{"compound": "MnFe3Te4", "space_group": "P-43m", "method": "WC", "remark": "not the ground state", "cell volume V (8 atoms) [Å³]": 170.6, "volume per atom [Å³]": 21.33}
{"compound": "TiSiC2", "space_group": "P-4m2", "method": "PET-OMat-S+D3(BJ) (machine-learned potential)", "unit-cell volume (Z = 1) [Å³]": 46.67}
{"compound": "Mg2K2Si2O7", "space_group": "P-31m", "method": "DFT-r2SCAN", "conventional cell volume (Z = 1) [Å³]": 147.3}
{"compound": "FeI2O6", "space_group": "P2_1", "method": "PBE+U", "conventional cell volume (18 atoms) [Å³]": 289.4}
{"compound": "Sc2AuN", "space_group": "R-3m", "method": "DFT-r2SCAN", "volume of the unit cell (hexagonal axes) [Å³]": 189.5, "number of atoms in the cell": 12}
{"compound": "VRu2O7", "space_group": "P2_1/c", "method": "r²SCAN+rVV10", "unit cell volume [Å³]": 823.2, "number of formula units Z": 8}
{"compound": "CrTa2Ge3C6", "space_group": "P3m1", "method": "HISS", "unit cell volume (12 atoms) [Å³]": 150.5}
{"compound": "PtCoLi4O6", "space_group": "C2", "method": "r²SCAN+U", "cell volume (24 atoms) [Å³]": 206.2}
{"compound": "AgNCO", "space_group": "P2_1/m", "method": "HSE06+D3(BJ)", "unit-cell volume [Å³]": 119.8, "number of formula units Z": 2, "volume per atom [Å³]": 14.98}
{"compound": "Sr3H5At", "space_group": "Cmcm", "method": "DFT-r2SCAN", "volume of the conventional unit cell (Z = 4) [Å³]": 670.0}
{"compound": "Co2PdSi6", "space_group": "P-3m1", "method": "DFT (LDA)", "unit-cell volume [Å³]": 119.8, "number of formula units Z": 1, "volume per atom [Å³]": 13.31}
{"compound": "Ru3TaTi2", "space_group": "Cmmm", "method": "CHGNet 0.3.0 (machine-learned potential)", "unit cell volume [Å³]": 182.3, "number of atoms in the cell": 12}
{"compound": "Ni4Pt2FePd", "space_group": "Pmmm", "method": "DFT-r2SCAN", "remark": "doubtful", "conventional cell volume [Å³]": 101.1, "number of formula units Z": 1, "volume per atom [Å³]": 12.64}
{"compound": "Ga5OsU", "space_group": "P4/mmm", "method": "DFT-r2SCAN", "unit-cell volume [Å³]": 127.3, "number of atoms in the cell": 7}
{"compound": "BaRhCu2", "space_group": "R-3m", "method": "DFT-r2SCAN", "cell volume V (hexagonal axes, Z = 3) [Å³]": 259.1, "volume per atom [Å³]": 21.59}
{"compound": "NpPa3Li4Se8", "space_group": "R-3m", "method": "DFT-r2SCAN", "cell volume (hexagonal axes, 48 atoms) [Å³]": 1138, "volume per atom [Å³]": 23.71}
{"compound": "Rh3Ru", "space_group": "Pm-3m", "method": "DFT-r2SCAN", "volume of the unit cell (4 atoms) [Å³]": 54.63, "volume per atom [Å³]": 13.66}
{"compound": "InGaTe2", "space_group": "I222", "method": "PET-MAD-S 1.6 (machine-learned potential)", "unit cell volume [Å³]": 495.3, "number of formula units Z": 4}
{"compound": "InZn3Pt4Mg4", "space_group": "P-43m", "method": "DFT-PBEsol", "volume of the unit cell [Å³]": 227.5, "number of formula units Z": 1}
{"compound": "NbO", "space_group": "Pm-3m", "method": "MACE-MPA-0 (machine-learned potential)", "volume of the conventional unit cell (6 atoms) [Å³]": 76.71}
{"compound": "BaRh2B2", "space_group": "I4/mmm", "method": "DFT-PBE", "unit-cell volume (Z = 2) [Å³]": 176.6}
{"compound": "Ga2AuNiEr", "space_group": "P4/nmm", "method": "DFT-PBE", "volume of the unit cell (Z = 2) [Å³]": 178.4}
{"compound": "ZnIr2Ru", "space_group": "P-6m2", "method": "DFT-PBE", "unit cell volume [Å³]": 56.76, "number of formula units Z": 1}
{"compound": "LaSnBi", "space_group": "P4/nmm", "method": "DFT-r2SCAN", "unit cell volume (6 atoms) [Å³]": 191.6, "volume per atom [Å³]": 31.93}
{"compound": "HfSi2O6", "space_group": "C222", "method": "PET-OMat-S (machine-learned potential)", "volume of the conventional unit cell [Å³]": 310.0, "number of atoms in the cell": 18, "volume per atom [Å³]": 17.22}
{"compound": "RhAgCs2F6", "space_group": "Fm-3m", "method": "DFT-r2SCAN", "volume of the conventional unit cell [Å³]": 691.7, "number of formula units Z": 4}
{"compound": "Y5C3", "space_group": "R-3m", "method": "DFT-r2SCAN", "conventional cell volume (hexagonal axes, Z = 3) [Å³]": 524.4}
{"compound": "CdZn2CrTe4", "space_group": "I222", "method": "r²SCAN+rVV10", "unit-cell volume [Å³]": 479.2, "number of atoms in the cell": 16, "volume per atom [Å³]": 29.95}
{"compound": "ScOHF2", "space_group": "Pmc2_1", "method": "DFT-r2SCAN", "unit cell volume (Z = 2) [Å³]": 126.2}
{"compound": "CrZrO3", "space_group": "Pnma", "method": "DFT-r2SCAN", "remark": "not the ground state", "unit cell volume (20 atoms) [Å³]": 238.7, "volume per atom [Å³]": 11.94}
{"compound": "Ag2CdTiS2Te2", "space_group": "Fmm2", "method": "DFT-PBEsol", "unit cell volume (Z = 4) [Å³]": 841.9}
{"compound": "Zn3HgSe2Te2", "space_group": "Pmm2", "method": "PET-OMat-S+D3(BJ) (machine-learned potential)", "unit-cell volume [Å³]": 215.8, "number of formula units Z": 1}